Simulation summary

When α-AlF3 (space group R-3c) is calculated with PET-MAD-S 1.6+D3(BJ) (machine-learned potential), the cell volume (hexagonal axes, Z = 6) is 251.9 Å³ and the volume per atom is 10.50 Å³.
When WNbRuCu (space group P2/m) is calculated with DFT (r2SCAN), the volume of the unit cell is 58.86 Å³ and the number of atoms in the cell is 4.